Computed values

formula	space group	system	method	remark	formation energy with Fermi level in mid gap [eV]
alpha-germanium(II) telluride	R3m	Cr-on-Ge substitution (Cr_Ge), in the growth limit that most favours this defect	r2SCAN+rVV10 with HSE06 band edges	-	1.06
skippenite (Bi₂TeSe₂)	R-3m	F-on-Te substitution (F_Te), in the growth limit that most favours this defect	r2SCAN+rVV10 with HSE06 band edges	-	0.67
orthorhombic scandium tungstate	-	interstitial Sc (Scᵢ), in the growth limit that most favours this defect	r2SCAN with HSE06 band edges	further charges may be stable	1.23
diamond (carbon)	-	substitutional Te (Te_C), in the growth limit that most favours this defect	r2SCAN with HSE06 band edges	-	18.69
In₅Ba₂P₅	Pnma	N-on-P substitution (N_P), growth environment most conducive to this defect, lattice site 4c (0.38, 0.25, 0.51)	r2SCAN+rVV10 with HSE06 band edges	-	1.83
Au₂ZnF₈	P2₁/c	interstitial F (Fᵢ), in the growth limit that most favours this defect	r2SCAN with HSE06 band edges	-	1.83
SbS₂	C2/m	missing S atom (V_S), most favourable growth environment for this defect, position 4i, (x, y, z) = (0.49, 0, 0.68)	r2SCAN+rVV10 with HSE06 band edges	further charges may be stable	0.54
HgP₂	Pna2₁	missing P atom (V_P), 4a (0.01, 0.73, 0.15), allowed μi giving the lowest defect ΔHf	r2SCAN with HSE06 band edges	further charges may be stable	1.64